When NiZnAs (F-43m) is calculated with MACE-MPA-0 (machine-learned potential), the cell volume is 186.2 Å³, the number of atoms in the cell is 12 and the volume per atom is 15.52 Å³.

We ran CHGNet 0.3.0 (machine-learned potential) on Fe₃AsO₇ (No. 160) and found that its cell volume V (hexagonal axes) is 421.3 Å³, its number of formula units Z is 3 and its volume per atom is 12.77 Å³.

We ran r2SCAN meta-GGA on half-Heusler HoPtBi and found that its volume of the conventional unit cell is 296.4 Å³ and its number of atoms in the cell is 12.

We ran SevenNet-l3i5 (machine-learned potential) on Sn₅Ge₄Pb (No. 160) and found that its volume of the unit cell (hexagonal axes, 30 atoms) is 944.7 Å³.

We ran MACE-MPA-0 (machine-learned potential) on Ge₅C₃ (No. 160) and found that its volume of the unit cell (hexagonal axes) is 380.7 Å³, its number of formula units Z is 3 and its volume per atom is 15.86 Å³.

We ran rVV10 on In₂NP (No. 187) and found that its unit cell volume is 89.72 Å³ and its number of atoms in the cell is 4.

We ran MACE-MPA-0 (machine-learned potential) on AuGa₂ (No. 64) and found that its conventional cell volume is 472.1 Å³ and its number of formula units Z is 8.

When MgZn₃Te₄ (No. 38) is calculated with r2SCAN meta-GGA, the unit cell volume is 501.9 Å³ and the number of formula units Z is 2.

We ran r2SCAN meta-GGA on Cs₂SrMnBr₆ (No. 225) and found that its unit-cell volume is 1455 Å³ and its number of formula units Z is 4.

We ran rVV10 on SnWS4 (P1) and found that its cell volume V (Z = 1) is 131.6 Å³ and its volume per atom is 21.94 Å³.

When TiZrV₂Si₂ (No. 107) is calculated with r2SCAN meta-GGA, the unit-cell volume is 185.0 Å³ and the number of atoms in the cell is 12.

We ran r2SCAN meta-GGA on Ba₃Pd₂ThO₉ (No. 164) and found that its conventional cell volume is 220.7 Å³, its number of atoms in the cell is 15 and its volume per atom is 14.71 Å³.